First-principles data

r2SCAN meta-GGA run on Pt7Ni4Co (P-1) finished: mean Bader charge (Co) = 0.67 e, mean Bader charge (Ni) = 0.41 e, mean Bader charge (Pt) = -0.33 e
r2SCAN meta-GGA run on Sn2Ni8Ge (Immm) finished: mean Bader charge (Ni) = -0.13 e, mean Bader charge (Sn) = 0.46 e, mean Bader charge (Ge) = 0.15 e
r²SCAN+rVV10 run on SnTiO3 (I4/m) finished: mean Bader charge (Ti) = 2.29 e, mean Bader charge (Sn) = 1.45 e, mean Bader charge (O) = -1.25 e
r2SCAN meta-GGA run on AgPt4La2Ge3 (P-4m2) finished: mean Bader charge (La) = 1.70 e, mean Bader charge (Pt) = -1.03 e, mean Bader charge (Ag) = -0.07 e, mean Bader charge (Ge) = 0.26 e
r²SCAN+U run on Co2Cs3F9 (C2/c) finished: mean Bader charge (Cs) = 0.94 e, mean Bader charge (Co) = 1.95 e, mean Bader charge (F) = -0.74 e
r2SCAN meta-GGA run on Sc4N (C2/c) finished: mean Bader charge (Sc) = 0.55 e, mean Bader charge (N) = -2.21 e
r2SCAN meta-GGA run on AgNaKF6 (C2) finished: mean Bader charge (K) = 0.92 e, mean Bader charge (Na) = 0.91 e, mean Bader charge (Ag) = 1.79 e, mean Bader charge (F) = -0.60 e
r²SCAN+U run on Mn2O3F (Imma) finished: mean Bader charge (Mn) = 1.99 e, mean Bader charge (O) = -1.08 e, mean Bader charge (F) = -0.74 e